formula & symmetry & functional & result \\
\hline
MgCdO2 & P4/mmm & PBE & unit cell volume 47.70 Å³; number of formula units Z 1 \\
RhIrAsO6 & P-31c & r2SCAN & unit cell volume (18 atoms) 181.8 Å³ \\